Computed values

Calculations on CuRhAl₂ (space group P4/mmm) with r²SCAN (remark: doubtful: the cell and its end members may not have kept one structure) yield an energy of mixing from RhAl and CuAl in the Pm-3m structure of -24.42 meV/atom.